First-principles data

Cd₃HgMn₂Te₆ (space group P3m1)
functional: CAM-B3LYP
remark: not the ground state
unit cell volume: 415.8 Å³
number of atoms in the cell: 12

CdIn₂S₂Se₂ (space group C2)
functional: GGA-PBEsol
unit cell volume: 373.8 Å³
number of formula units Z: 2

Nb₈Ni₂GaSi (space group P422)
functional: GGA-PBEsol
unit cell volume (Z = 1): 189.2 Å³

PbSnMgTe₃ (space group C2)
functional: r²SCAN
unit cell volume: 377.0 Å³
number of formula units Z: 2

CsGdZnTe₃ (space group Cmcm)
functional: r2SCAN+rVV10
unit cell volume (Z = 4): 864.0 Å³

Gd₇LuGa₈O₂₄ (space group Cm)
functional: r²SCAN
unit cell volume (Z = 2): 892.8 Å³

KBi4Cu3W8O32 (space group P-1)
functional: HSE
unit cell volume: 659.0 Å³
number of formula units Z: 1

Ca2TiGeN4 (space group I-4)
functional: PET-OMat-S+D3(BJ) (machine-learned potential)
unit cell volume (16 atoms): 219.9 Å³

ZrCo₆Ge₄Si₂ (space group P-6m2)
functional: PET-OMat-S (machine-learned potential)
unit cell volume: 167.0 Å³
number of formula units Z: 1

TaWPd₆ (space group Pmm2)
functional: r²SCAN
unit cell volume (8 atoms): 120.0 Å³

GaIn₃As₄ (space group P-3m1)
functional: GGA-PBEsol
unit cell volume: 174.7 Å³
number of atoms in the cell: 8
volume per atom: 21.83 Å³

NaCl-type sodium iodide
functional: DFT-LDA
unit cell volume: 245.4 Å³
number of atoms in the cell: 8

In3Se (space group R-3m)
functional: r²SCAN
unit cell volume (hexagonal axes, Z = 3): 321.1 Å³

Na₅Cl₄Br (space group I4/mmm)
functional: GGA-PBE
unit cell volume (20 atoms): 485.1 Å³

Mg₃Ni₂Cu (space group Cmmm)
functional: r²SCAN
unit cell volume (Z = 2): 170.1 Å³

Zr8As3P (space group I4mm)
functional: r²SCAN
unit cell volume: 468.1 Å³
number of formula units Z: 2
volume per atom: 19.50 Å³